DFT results

With HSE06 + spin-orbit coupling, we obtain for the In<sub>0.3125</sub>Al<sub>0.1875</sub>Ga<sub>0.5</sub>Sb–In<sub>x</sub>Ga<sub>1−x</sub>Sb (x = 0.8125) heterointerface grown on In<sub>0.3125</sub>Ga<sub>0.6875</sub>Sb(001) an E<sub>c</sub>(In<sub>0.8125</sub>Ga<sub>0.1875</sub>Sb) - E<sub>c</sub>(In<sub>0.3125</sub>Al<sub>0.1875</sub>Ga<sub>0.5</sub>Sb) of -0.260 eV, an E<sub>v</sub>(In<sub>0.3125</sub>Al<sub>0.1875</sub>Ga<sub>0.5</sub>Sb) - E<sub>v</sub>(In<sub>0.8125</sub>Ga<sub>0.1875</sub>Sb) of -0.220 eV, a calculated energy gap of In<sub>0.3125</sub>Al<sub>0.1875</sub>Ga<sub>0.5</sub>Sb of 0.614 eV and a calculated energy gap of In<sub>0.8125</sub>Ga<sub>0.1875</sub>Sb of 0.135 eV.
With HSE06 + spin-orbit coupling, we obtain for the AlAs<sub>1−x</sub>Sb<sub>x</sub> (x = 0.875)–In<sub>0.0625</sub>Al<sub>0.3125</sub>Ga<sub>0.625</sub>Sb heterointerface grown on GaSb(001) an E<sub>c</sub>(In<sub>0.0625</sub>Al<sub>0.3125</sub>Ga<sub>0.625</sub>Sb) - E<sub>c</sub>(AlAs<sub>0.125</sub>Sb<sub>0.875</sub>) of -0.166 eV, an E<sub>v</sub>(AlAs<sub>0.125</sub>Sb<sub>0.875</sub>) - E<sub>v</sub>(In<sub>0.0625</sub>Al<sub>0.3125</sub>Ga<sub>0.625</sub>Sb) of -0.397 eV, a calculated energy gap of AlAs<sub>0.125</sub>Sb<sub>0.875</sub> of 1.508 eV and a calculated energy gap of In<sub>0.0625</sub>Al<sub>0.3125</sub>Ga<sub>0.625</sub>Sb of 0.945 eV.
Calculations on the Hg<sub>x</sub>Mg<sub>1−x</sub>Se (x = 0.4375)–ZnTe heterointerface grown on ZnTe(001) with HSE06 + spin-orbit coupling yield an E<sub>c</sub>(ZnTe) - E<sub>c</sub>(Hg<sub>0.4375</sub>Mg<sub>0.5625</sub>Se) of 1.349 eV, an E<sub>v</sub>(Hg<sub>0.4375</sub>Mg<sub>0.5625</sub>Se) - E<sub>v</sub>(ZnTe) of -0.898 eV, a calculated energy gap of Hg<sub>0.4375</sub>Mg<sub>0.5625</sub>Se of 1.538 eV and a calculated energy gap of ZnTe of 1.989 eV.
With HSE06 + spin-orbit coupling, we obtain for the Al<sub>x</sub>Ga<sub>1−x</sub>P (x = 0.125)–Al<sub>x</sub>Ga<sub>1−x</sub>As (x = 0.25) heterointerface grown on AlP(001) an E<sub>c</sub>(Al<sub>0.25</sub>Ga<sub>0.75</sub>As) - E<sub>c</sub>(Al<sub>0.125</sub>Ga<sub>0.875</sub>P) of 0.037 eV, an E<sub>v</sub>(Al<sub>0.125</sub>Ga<sub>0.875</sub>P) - E<sub>v</sub>(Al<sub>0.25</sub>Ga<sub>0.75</sub>As) of -0.604 eV, a calculated energy gap of Al<sub>0.125</sub>Ga<sub>0.875</sub>P of 2.181 eV and a calculated energy gap of Al<sub>0.25</sub>Ga<sub>0.75</sub>As of 1.614 eV.
Calculations on the InAs–Al<sub>0.125</sub>Ga<sub>0.875</sub>As<sub>0.0625</sub>Sb<sub>0.9375</sub> heterointerface grown on GaSb(001) with HSE06 + spin-orbit coupling yield an E<sub>c</sub>(Al<sub>0.125</sub>Ga<sub>0.875</sub>As<sub>0.0625</sub>Sb<sub>0.9375</sub>) - E<sub>c</sub>(InAs) of 0.874 eV, an E<sub>v</sub>(InAs) - E<sub>v</sub>(Al<sub>0.125</sub>Ga<sub>0.875</sub>As<sub>0.0625</sub>Sb<sub>0.9375</sub>) of -0.485 eV, a calculated energy gap of InAs of 0.263 eV and a calculated energy gap of Al<sub>0.125</sub>Ga<sub>0.875</sub>As<sub>0.0625</sub>Sb<sub>0.9375</sub> of 0.652 eV.
Calculations on Hg0.5Zn0.125Mg0.375S0.375Se0.5Te0.125/Zn0.125Cd0.5625Mg0.3125S0.5Se0.5 on InP(001) with HSE06 + spin-orbit coupling yield an E<sub>c</sub>(Zn<sub>0.125</sub>Cd<sub>0.5625</sub>Mg<sub>0.3125</sub>S<sub>0.5</sub>Se<sub>0.5</sub>) - E<sub>c</sub>(Hg<sub>0.5</sub>Zn<sub>0.125</sub>Mg<sub>0.375</sub>S<sub>0.375</sub>Se<sub>0.5</sub>Te<sub>0.125</sub>) of 0.594 eV, an E<sub>v</sub>(Hg<sub>0.5</sub>Zn<sub>0.125</sub>Mg<sub>0.375</sub>S<sub>0.375</sub>Se<sub>0.5</sub>Te<sub>0.125</sub>) - E<sub>v</sub>(Zn<sub>0.125</sub>Cd<sub>0.5625</sub>Mg<sub>0.3125</sub>S<sub>0.5</sub>Se<sub>0.5</sub>) of 0.662 eV, a calculated energy gap of Hg<sub>0.5</sub>Zn<sub>0.125</sub>Mg<sub>0.375</sub>S<sub>0.375</sub>Se<sub>0.5</sub>Te<sub>0.125</sub> of 1.099 eV and a calculated energy gap of Zn<sub>0.125</sub>Cd<sub>0.5625</sub>Mg<sub>0.3125</sub>S<sub>0.5</sub>Se<sub>0.5</sub> of 2.354 eV.
With HSE06 + spin-orbit coupling, we obtain for In0.0625Ga0.9375As0.1875P0.8125/In0.4375Ga0.5625As0.1875P0.8125 on AlAs0.5P0.5(001) an E<sub>c</sub>(In<sub>0.4375</sub>Ga<sub>0.5625</sub>As<sub>0.1875</sub>P<sub>0.8125</sub>) - E<sub>c</sub>(In<sub>0.0625</sub>Ga<sub>0.9375</sub>As<sub>0.1875</sub>P<sub>0.8125</sub>) of -0.114 eV, an E<sub>v</sub>(In<sub>0.0625</sub>Ga<sub>0.9375</sub>As<sub>0.1875</sub>P<sub>0.8125</sub>) - E<sub>v</sub>(In<sub>0.4375</sub>Ga<sub>0.5625</sub>As<sub>0.1875</sub>P<sub>0.8125</sub>) of -0.0525 eV, a calculated energy gap of In<sub>0.0625</sub>Ga<sub>0.9375</sub>As<sub>0.1875</sub>P<sub>0.8125</sub> of 1.96 eV and a calculated energy gap of In<sub>0.4375</sub>Ga<sub>0.5625</sub>As<sub>0.1875</sub>P<sub>0.8125</sub> of 1.79 eV.
With HSE06 + spin-orbit coupling, we obtain for InP/In0.875Ga0.125P on InP(110) an E<sub>c</sub>(In<sub>0.875</sub>Ga<sub>0.125</sub>P) - E<sub>c</sub>(InP) of -0.0314 eV, an E<sub>v</sub>(InP) - E<sub>v</sub>(In<sub>0.875</sub>Ga<sub>0.125</sub>P) of -0.0393 eV, a calculated energy gap of InP of 1.38 eV and a calculated energy gap of In<sub>0.875</sub>Ga<sub>0.125</sub>P of 1.31 eV.
With HSE06 + spin-orbit coupling, we obtain for In0.3125Al0.6875P/Al0.25Ga0.75As on GaAs(001) an E<sub>c</sub>(Al<sub>0.25</sub>Ga<sub>0.75</sub>As) - E<sub>c</sub>(In<sub>0.3125</sub>Al<sub>0.6875</sub>P) of 0.192 eV, an E<sub>v</sub>(In<sub>0.3125</sub>Al<sub>0.6875</sub>P) - E<sub>v</sub>(Al<sub>0.25</sub>Ga<sub>0.75</sub>As) of -0.655 eV, a calculated energy gap of In<sub>0.3125</sub>Al<sub>0.6875</sub>P of 2.087 eV and a calculated energy gap of Al<sub>0.25</sub>Ga<sub>0.75</sub>As of 1.623 eV.
Calculations on In0.875Al0.125Sb/In0.9375Ga0.0625As0.1875Sb0.8125 on In0.5625Ga0.4375Sb(001) with HSE06 + spin-orbit coupling (remark: a layer has next to no gap) yield an E<sub>c</sub>(In<sub>0.9375</sub>Ga<sub>0.0625</sub>As<sub>0.1875</sub>Sb<sub>0.8125</sub>) - E<sub>c</sub>(In<sub>0.875</sub>Al<sub>0.125</sub>Sb) of -0.384 eV, an E<sub>v</sub>(In<sub>0.875</sub>Al<sub>0.125</sub>Sb) - E<sub>v</sub>(In<sub>0.9375</sub>Ga<sub>0.0625</sub>As<sub>0.1875</sub>Sb<sub>0.8125</sub>) of 0.052 eV, a calculated energy gap of In<sub>0.875</sub>Al<sub>0.125</sub>Sb of 0.344 eV and a calculated energy gap of In<sub>0.9375</sub>Ga<sub>0.0625</sub>As<sub>0.1875</sub>Sb<sub>0.8125</sub> of 0.013 eV.
With a dielectric-dependent hybrid + spin-orbit coupling, we obtain for KNbO3/CaZr0.75Ti0.25O3 on YScO3(001) (remark: this method failed a lab check: barrier for electrons) an E<sub>c</sub>(CaZr<sub>0.75</sub>Ti<sub>0.25</sub>O<sub>3</sub>) - E<sub>c</sub>(KNbO<sub>3</sub>) of 1.703 eV.
With HSE06 + spin-orbit coupling, we obtain for the In<sub>x</sub>Ga<sub>1−x</sub>As (x = 0.5)–AlAs<sub>1−x</sub>Sb<sub>x</sub> (x = 0.375) heterointerface grown on InP(001) an E<sub>c</sub>(AlAs<sub>0.625</sub>Sb<sub>0.375</sub>) - E<sub>c</sub>(In<sub>0.5</sub>Ga<sub>0.5</sub>As) of 0.775 eV, an E<sub>v</sub>(In<sub>0.5</sub>Ga<sub>0.5</sub>As) - E<sub>v</sub>(AlAs<sub>0.625</sub>Sb<sub>0.375</sub>) of 0.096 eV, a calculated energy gap of In<sub>0.5</sub>Ga<sub>0.5</sub>As of 0.652 eV and a calculated energy gap of AlAs<sub>0.625</sub>Sb<sub>0.375</sub> of 1.523 eV.
With HSE06 + spin-orbit coupling, we obtain for In0.4375Al0.25Ga0.3125As0.375P0.625/AlAs0.4375P0.5625 on GaAs(001) an E<sub>c</sub>(AlAs<sub>0.4375</sub>P<sub>0.5625</sub>) - E<sub>c</sub>(In<sub>0.4375</sub>Al<sub>0.25</sub>Ga<sub>0.3125</sub>As<sub>0.375</sub>P<sub>0.625</sub>) of -0.323 eV, an E<sub>v</sub>(In<sub>0.4375</sub>Al<sub>0.25</sub>Ga<sub>0.3125</sub>As<sub>0.375</sub>P<sub>0.625</sub>) - E<sub>v</sub>(AlAs<sub>0.4375</sub>P<sub>0.5625</sub>) of 0.373 eV, a calculated energy gap of In<sub>0.4375</sub>Al<sub>0.25</sub>Ga<sub>0.3125</sub>As<sub>0.375</sub>P<sub>0.625</sub> of 1.852 eV and a calculated energy gap of AlAs<sub>0.4375</sub>P<sub>0.5625</sub> of 1.902 eV.
With HSE06 + spin-orbit coupling, we obtain for the In<sub>x</sub>Al<sub>1−x</sub>P (x = 0.0625)–GaAs<sub>1−x</sub>P<sub>x</sub> (x = 0.875) heterointerface grown on In<sub>0.0625</sub>Al<sub>0.9375</sub>P(001) an E<sub>c</sub>(GaAs<sub>0.125</sub>P<sub>0.875</sub>) - E<sub>c</sub>(In<sub>0.0625</sub>Al<sub>0.9375</sub>P) of 0.495 eV, an E<sub>v</sub>(In<sub>0.0625</sub>Al<sub>0.9375</sub>P) - E<sub>v</sub>(GaAs<sub>0.125</sub>P<sub>0.875</sub>) of -0.642 eV, a calculated energy gap of In<sub>0.0625</sub>Al<sub>0.9375</sub>P of 2.228 eV and a calculated energy gap of GaAs<sub>0.125</sub>P<sub>0.875</sub> of 2.081 eV.
Calculations on the MgS<sub>1−x</sub>Se<sub>x</sub> (x = 0.4375)–ZnSe<sub>1−x</sub>Te<sub>x</sub> (x = 0.5) heterointerface grown on MgS<sub>0.5625</sub>Se<sub>0.4375</sub>(001) with HSE06 + spin-orbit coupling yield an E<sub>c</sub>(ZnSe<sub>0.5</sub>Te<sub>0.5</sub>) - E<sub>c</sub>(MgS<sub>0.5625</sub>Se<sub>0.4375</sub>) of -0.152 eV, an E<sub>v</sub>(MgS<sub>0.5625</sub>Se<sub>0.4375</sub>) - E<sub>v</sub>(ZnSe<sub>0.5</sub>Te<sub>0.5</sub>) of -1.801 eV, a calculated energy gap of MgS<sub>0.5625</sub>Se<sub>0.4375</sub> of 3.895 eV and a calculated energy gap of ZnSe<sub>0.5</sub>Te<sub>0.5</sub> of 1.942 eV.
Calculations on the In<sub>x</sub>Al<sub>1−x</sub>As (x = 0.5)–In<sub>x</sub>Ga<sub>1−x</sub>As (x = 0.625) heterointerface grown on InP(001) with HSE06 + spin-orbit coupling yield an E<sub>c</sub>(In<sub>0.625</sub>Ga<sub>0.375</sub>As) - E<sub>c</sub>(In<sub>0.5</sub>Al<sub>0.5</sub>As) of -0.595 eV, an E<sub>v</sub>(In<sub>0.5</sub>Al<sub>0.5</sub>As) - E<sub>v</sub>(In<sub>0.625</sub>Ga<sub>0.375</sub>As) of -0.298 eV, a calculated energy gap of In<sub>0.5</sub>Al<sub>0.5</sub>As of 1.43 eV and a calculated energy gap of In<sub>0.625</sub>Ga<sub>0.375</sub>As of 0.536 eV.
With a dielectric-dependent hybrid + spin-orbit coupling, we obtain for LaAl0.5Y0.5O3/La0.5Bi0.5ScO3 on LaInO3(001) (remark: this method failed a lab check: barrier for electrons) an E<sub>c</sub>(La<sub>0.5</sub>Bi<sub>0.5</sub>ScO<sub>3</sub>) - E<sub>c</sub>(LaAl<sub>0.5</sub>Y<sub>0.5</sub>O<sub>3</sub>) of -2.008 eV.
Calculations on SrTi0.25Ge0.75O3/La0.5Y0.5ScO3 on SrTiO3(001) with a dielectric-dependent hybrid + spin-orbit coupling (remark: this method failed a lab check: barrier for electrons) yield an E<sub>c</sub>(La<sub>0.5</sub>Y<sub>0.5</sub>ScO<sub>3</sub>) - E<sub>c</sub>(SrTi<sub>0.25</sub>Ge<sub>0.75</sub>O<sub>3</sub>) of 2.231 eV.
With HSE06 + spin-orbit coupling, we obtain for the Ge<sub>1−x</sub>Sn<sub>x</sub> (x = 0.03125)–Al<sub>0.375</sub>Ga<sub>0.625</sub>P<sub>0.5</sub>Sb<sub>0.5</sub> heterointerface grown on GaAs(110) (remark: this method failed a lab check: barrier for electrons) an E<sub>c</sub>(Al<sub>0.375</sub>Ga<sub>0.625</sub>P<sub>0.5</sub>Sb<sub>0.5</sub>) - E<sub>c</sub>(Ge<sub>0.96875</sub>Sn<sub>0.03125</sub>) of 0.029 eV.
With a dielectric-dependent hybrid + spin-orbit coupling, we obtain for the β-Ga<sub>2</sub>O<sub>3</sub>–β-AlGaO<sub>3</sub> heterointerface grown on β-Ga<sub>2</sub>O<sub>3</sub>(001) an E<sub>c</sub>(β-AlGaO<sub>3</sub>) - E<sub>c</sub>(β-Ga<sub>2</sub>O<sub>3</sub>) of 0.863 eV, a calculated energy gap of β-Ga<sub>2</sub>O<sub>3</sub> of 5.041 eV and a calculated energy gap of β-AlGaO<sub>3</sub> of 6.044 eV.
Calculations on β-Al0.75In0.25GaO3/β-Al1.5In0.25Ga0.25O3 on β-Al1.25Ga0.75O3(010) with a dielectric-dependent hybrid + spin-orbit coupling yield an E<sub>c</sub>(β-Al<sub>1.5</sub>In<sub>0.25</sub>Ga<sub>0.25</sub>O<sub>3</sub>) - E<sub>c</sub>(β-Al<sub>0.75</sub>In<sub>0.25</sub>GaO<sub>3</sub>) of 0.505 eV, a calculated energy gap of β-Al<sub>0.75</sub>In<sub>0.25</sub>GaO<sub>3</sub> of 5.68 eV and a calculated energy gap of β-Al<sub>1.5</sub>In<sub>0.25</sub>Ga<sub>0.25</sub>O<sub>3</sub> of 6.44 eV.
Calculations on the InAs–ZnSe<sub>1−x</sub>Te<sub>x</sub> (x = 0.9375) heterointerface grown on InAs(110) with HSE06 + spin-orbit coupling (remark: this method failed a lab check: barrier for electrons) yield an E<sub>c</sub>(ZnSe<sub>0.0625</sub>Te<sub>0.9375</sub>) - E<sub>c</sub>(InAs) of 1.429 eV.
With HSE06 + spin-orbit coupling, we obtain for the In<sub>x</sub>Ga<sub>1−x</sub>As (x = 0.5)–In<sub>0.4375</sub>Al<sub>0.3125</sub>Ga<sub>0.25</sub>As heterointerface grown on InP(001) an E<sub>c</sub>(In<sub>0.4375</sub>Al<sub>0.3125</sub>Ga<sub>0.25</sub>As) - E<sub>c</sub>(In<sub>0.5</sub>Ga<sub>0.5</sub>As) of 0.299 eV, an E<sub>v</sub>(In<sub>0.5</sub>Ga<sub>0.5</sub>As) - E<sub>v</sub>(In<sub>0.4375</sub>Al<sub>0.3125</sub>Ga<sub>0.25</sub>As) of 0.143 eV, a calculated energy gap of In<sub>0.5</sub>Ga<sub>0.5</sub>As of 0.652 eV and a calculated energy gap of In<sub>0.4375</sub>Al<sub>0.3125</sub>Ga<sub>0.25</sub>As of 1.09 eV.
With HSE06 + spin-orbit coupling, we obtain for the Al<sub>x</sub>Ga<sub>1−x</sub>Sb (x = 0.3125)–InAs heterointerface grown on GaSb(001) an E<sub>c</sub>(InAs) - E<sub>c</sub>(Al<sub>0.3125</sub>Ga<sub>0.6875</sub>Sb) of -1.190 eV, an E<sub>v</sub>(Al<sub>0.3125</sub>Ga<sub>0.6875</sub>Sb) - E<sub>v</sub>(InAs) of 0.469 eV, a calculated energy gap of Al<sub>0.3125</sub>Ga<sub>0.6875</sub>Sb of 0.984 eV and a calculated energy gap of InAs of 0.263 eV.
Calculations on the GaAs<sub>1−x</sub>P<sub>x</sub> (x = 0.125)–In<sub>x</sub>Al<sub>1−x</sub>P (x = 0.625) heterointerface grown on GaAs(001) with HSE06 + spin-orbit coupling yield an E<sub>c</sub>(In<sub>0.625</sub>Al<sub>0.375</sub>P) - E<sub>c</sub>(GaAs<sub>0.875</sub>P<sub>0.125</sub>) of 0.217 eV, an E<sub>v</sub>(GaAs<sub>0.875</sub>P<sub>0.125</sub>) - E<sub>v</sub>(In<sub>0.625</sub>Al<sub>0.375</sub>P) of 0.567 eV, a calculated energy gap of GaAs<sub>0.875</sub>P<sub>0.125</sub> of 1.401 eV and a calculated energy gap of In<sub>0.625</sub>Al<sub>0.375</sub>P of 2.185 eV.
With HSE06 + spin-orbit coupling, we obtain for GaAs/Al0.3125Ga0.6875As0.3125P0.6875 on GaAs(001) an E<sub>c</sub>(Al<sub>0.3125</sub>Ga<sub>0.6875</sub>As<sub>0.3125</sub>P<sub>0.6875</sub>) - E<sub>c</sub>(GaAs) of 0.121 eV, an E<sub>v</sub>(GaAs) - E<sub>v</sub>(Al<sub>0.3125</sub>Ga<sub>0.6875</sub>As<sub>0.3125</sub>P<sub>0.6875</sub>) of 0.368 eV, a calculated energy gap of GaAs of 1.30 eV and a calculated energy gap of Al<sub>0.3125</sub>Ga<sub>0.6875</sub>As<sub>0.3125</sub>P<sub>0.6875</sub> of 1.79 eV.
With a dielectric-dependent hybrid + spin-orbit coupling, we obtain for the KNbO<sub>3</sub>–AgNbO<sub>3</sub> heterointerface grown on KTa<sub>0.5</sub>Nb<sub>0.5</sub>O<sub>3</sub>(001) (remark: this method failed a lab check: barrier for electrons) an E<sub>c</sub>(AgNbO<sub>3</sub>) - E<sub>c</sub>(KNbO<sub>3</sub>) of 0.0188 eV.
With HSE06 + spin-orbit coupling, we obtain for the GaAs–Al<sub>x</sub>Ga<sub>1−x</sub>As (x = 0.6875) heterointerface grown on In<sub>0.0625</sub>Al<sub>0.9375</sub>As(001) an E<sub>c</sub>(Al<sub>0.6875</sub>Ga<sub>0.3125</sub>As) - E<sub>c</sub>(GaAs) of 0.303 eV, an E<sub>v</sub>(GaAs) - E<sub>v</sub>(Al<sub>0.6875</sub>Ga<sub>0.3125</sub>As) of 0.411 eV, a calculated energy gap of GaAs of 1.20 eV and a calculated energy gap of Al<sub>0.6875</sub>Ga<sub>0.3125</sub>As of 1.92 eV.
Calculations on the YInO<sub>3</sub>–LaGa<sub>x</sub>Sc<sub>1−x</sub>O<sub>3</sub> (x = 0.75) heterointerface grown on YInO<sub>3</sub>(001) with a dielectric-dependent hybrid + spin-orbit coupling (remark: this method failed a lab check: barrier for electrons) yield an E<sub>c</sub>(LaGa<sub>0.75</sub>Sc<sub>0.25</sub>O<sub>3</sub>) - E<sub>c</sub>(YInO<sub>3</sub>) of 1.326 eV.
Calculations on the GaAs<sub>0.0625</sub>P<sub>0.375</sub>Sb<sub>0.5625</sub>–Zn<sub>x</sub>Cd<sub>1−x</sub>S (x = 0.125) heterointerface grown on InP(110) with HSE06 + spin-orbit coupling (remark: this method failed a lab check: barrier for electrons) yield an E<sub>c</sub>(Zn<sub>0.125</sub>Cd<sub>0.875</sub>S) - E<sub>c</sub>(GaAs<sub>0.0625</sub>P<sub>0.375</sub>Sb<sub>0.5625</sub>) of -0.562 eV.
Calculations on the Ge–Si<sub>0.46875</sub>Ge<sub>0.40625</sub>Sn<sub>0.125</sub> heterointerface grown on Ge(001) with HSE06 + spin-orbit coupling yield an E<sub>c</sub>(Si<sub>0.46875</sub>Ge<sub>0.40625</sub>Sn<sub>0.125</sub>) - E<sub>c</sub>(Ge) of -0.122 eV, an E<sub>v</sub>(Ge) - E<sub>v</sub>(Si<sub>0.46875</sub>Ge<sub>0.40625</sub>Sn<sub>0.125</sub>) of 0.196 eV, a calculated energy gap of Ge of 0.716 eV and a calculated energy gap of Si<sub>0.46875</sub>Ge<sub>0.40625</sub>Sn<sub>0.125</sub> of 0.790 eV.
Calculations on the β-AlGaO<sub>3</sub>–β-Al<sub>1.25</sub>In<sub>0.25</sub>Ga<sub>0.5</sub>O<sub>3</sub> heterointerface grown on β-Ga<sub>2</sub>O<sub>3</sub>(−201) with a dielectric-dependent hybrid + spin-orbit coupling yield an E<sub>c</sub>(β-Al<sub>1.25</sub>In<sub>0.25</sub>Ga<sub>0.5</sub>O<sub>3</sub>) - E<sub>c</sub>(β-AlGaO<sub>3</sub>) of -0.030 eV, a calculated energy gap of β-AlGaO<sub>3</sub> of 6.054 eV and a calculated energy gap of β-Al<sub>1.25</sub>In<sub>0.25</sub>Ga<sub>0.5</sub>O<sub>3</sub> of 5.958 eV.